r2SCAN+rVV10 shifted to the HSE06 gap gives ordered Rb0.5Li0.5MgCl3 (C2/c) a long-wavelength refractive index of 1.56, an electronic dielectric constant of 2.44, a real refractive index (589 nm) of 1.58, a static electronic birefringence of 0.009, a Δn at 589 nm of 0.009 and a V-number of 51. r2SCAN+U shifted to the HSE06 gap predicts that Ca3Ni3(AsO4)4 (P2_1/c) has a long-wavelength refractive index of 1.76, an electronic dielectric constant of 3.09, a real refractive index (589 nm) of 1.78, a static electronic birefringence of 0.030, a Δn at 589 nm of 0.031 and a V-number of 44. r2SCAN+U shifted to the HSE06 gap predicts that LiMnAlF6 (P-31c) has a long-wavelength refractive index of 1.43, an electronic dielectric constant of 2.04, a real refractive index (589 nm) of 1.43, a static electronic birefringence of 0.004, a Δn at 589 nm of 0.004 and a V-number of 110. r2SCAN shifted to the HSE06 gap gives NaSr2PuO6 (P2_1/c) a long-wavelength refractive index of 2.04, an electronic dielectric constant of 4.14, a real refractive index (589 nm) of 2.12, a static electronic birefringence of 0.019, a Δn at 589 nm of 0.022 and a V-number of 16. r2SCAN+U shifted to the HSE06 gap gives CaNiF6 (R-3) a long-wavelength refractive index of 1.67, an electronic dielectric constant of 2.80, a real refractive index (589 nm) of 1.72, a static electronic birefringence of 0.014, a Δn at 589 nm of 0.017 and a V-number of 21. r2SCAN+U+rVV10 shifted to the HSE06 gap predicts that K3Tl3MnBr8 (R-3m) has a long-wavelength refractive index of 1.84, an electronic dielectric constant of 3.40, a real refractive index (589 nm) of 1.90, a static electronic birefringence of 0.051, a Δn at 589 nm of 0.061 and a V-number of 22. r2SCAN+rVV10 shifted to the HSE06 gap gives PbGaBrCl2 (P2_1/m) a long-wavelength refractive index of 2.06, an electronic dielectric constant of 4.25, a real refractive index (589 nm) of 2.15, a static electronic birefringence of 0.024, a Δn at 589 nm of 0.034 and a V-number of 17. r2SCAN shifted to the HSE06 gap with spin–orbit coupling predicts that CaBi2O(PO4)2 (Pnma) has a long-wavelength refractive index of 1.96, an electronic dielectric constant of 3.84, a real refractive index (589 nm) of 2.02, a static electronic birefringence of 0.103, a Δn at 589 nm of 0.111 and a V-number of 20. r2SCAN+U shifted to the HSE06 gap gives MnNbF6 (P-1) a long-wavelength refractive index of 1.53, an electronic dielectric constant of 2.34, a real refractive index (589 nm) of 1.55, a static electronic birefringence of 0.018, a Δn at 589 nm of 0.020 and a direct absorption onset at α = 1 μm⁻¹ of 2.42 eV. r2SCAN shifted to the HSE06 gap predicts that Cs2ZnRu(CN)6 (Fm-3m) has a long-wavelength refractive index of 1.77, an electronic dielectric constant of 3.15, a real refractive index (589 nm) of 1.81, a V-number of 34, a direct absorption onset at α = 1 μm⁻¹ of 6.09 eV and a calculated energy difference ΔE (absorption onset minus band gap) of 0.29 eV. r2SCAN shifted to the HSE06 gap predicts that AgScGeS3 (Pnma) has a long-wavelength refractive index of 2.92, an electronic dielectric constant of 8.55, a real refractive index (589 nm) of 3.50, a static electronic birefringence of 0.188, a Δn at 589 nm of 0.623 and a direct absorption onset at α = 1 μm⁻¹ of 2.08 eV. r2SCAN shifted to the HSE06 gap predicts that Rb2MgPu3O12 (R-3m) has a long-wavelength refractive index of 2.11, an electronic dielectric constant of 4.44, a real refractive index (589 nm) of 2.26, a static electronic birefringence of 0.148, a Δn at 589 nm of 0.298 and a direct absorption onset at α = 1 μm⁻¹ of 2.69 eV. r2SCAN shifted to the HSE06 gap predicts that Na6Be2O5 (P4_2/mnm) has a long-wavelength refractive index of 1.57, an electronic dielectric constant of 2.47, a real refractive index (589 nm) of 1.60, a static electronic birefringence of 0.015, a Δn at 589 nm of 0.017 and a V-number of 29. r2SCAN+U shifted to the HSE06 gap predicts that CdNi(SO4)2 (P-3m1) has a long-wavelength refractive index of 1.70, an electronic dielectric constant of 2.87, a real refractive index (589 nm) of 1.71, a static electronic birefringence of 0.026, a Δn at 589 nm of 0.028 and a V-number of 61. r2SCAN+rVV10 shifted to the HSE06 gap predicts that FrGaSe2 (C2/c) has a long-wavelength refractive index of 2.14, an electronic dielectric constant of 4.59, a real refractive index (589 nm) of 2.24, a static electronic birefringence of 0.138, a Δn at 589 nm of 0.154 and a V-number of 16. r2SCAN+rVV10 shifted to the HSE06 gap gives C20H26MnN4O12S2 (P-1) a long-wavelength refractive index of 1.72, an electronic dielectric constant of 2.97, a real refractive index (589 nm) of 1.76, a static electronic birefringence of 0.321, a Δn at 589 nm of 0.361 and a direct absorption onset at α = 1 μm⁻¹ of 3.07 eV.